Computed values

Crystal & Functional & Remark & Electron tunneling barrier [eV] \\
\hline
amorphous Pr0.5Si0.5O1.07N0.46 on a GaN substrate & r²SCAN with hybrid band edges & a learned potential made the glass; this method failed a lab check: barrier for electrons; 4f levels left out & 1.911 \\